We ran B3LYP on trigonal WIr2O6 (P321) and found that its unit cell volume is 297.8 Å³ and its number of formula units Z is 3. When rhombohedral Ga3ScB4O12 (R32) is calculated with MACE-MPA-0 (machine-learned potential), the unit cell volume (hexagonal axes) is 578.5 Å³ and the number of atoms in the cell is 60. We ran DFT-PBEsol on rock-salt strontium monoxide and found that its unit-cell volume (Z = 4) is 134.5 Å³. When trigonal magnesium gallium selenide (P-3m1) is calculated with r²SCAN+rVV10, the volume of the unit cell (7 atoms) is 168.1 Å³ and the volume per atom is 24.01 Å³. We ran PET-OMat-S (machine-learned potential) on hexagonal caesium platinide (P63/mmc) and found that its volume of the conventional unit cell is 244.1 Å³ and its number of atoms in the cell is 6. When C11H11ClN2O3 (P-1) is calculated with r²SCAN+rVV10, the cell volume V is 528.1 Å³ and the number of formula units Z is 2. When orthorhombic ZnCd4Te5 (Imm2) is calculated with DFT-PBE, the volume of the conventional unit cell is 689.2 Å³ and the number of formula units Z is 2. When tetragonal Au3NiSc4 (P4/mmm) is calculated with DFT-r2SCAN, the unit cell volume (Z = 1) is 147.5 Å³. We ran DFT-r2SCAN on cubic Pt6Rh2B (Fm-3m) and found that its volume of the conventional unit cell is 518.4 Å³ and its number of formula units Z is 4. We ran PET-OMat-S (machine-learned potential) on orthorhombic Pt3Ni6TaTi2 (Pmm2) and found that its cell volume (Z = 1) is 158.8 Å³. We ran DFT-HSE06 on rhombohedral InAuSb (R-3m) and found that its conventional cell volume (hexagonal axes) is 449.8 Å³, its number of formula units Z is 6 and its volume per atom is 24.99 Å³. We ran r²SCAN+rVV10 on cubic stannous sulfide (P213) and found that its unit cell volume (Z = 4) is 212.3 Å³ and its volume per atom is 26.54 Å³.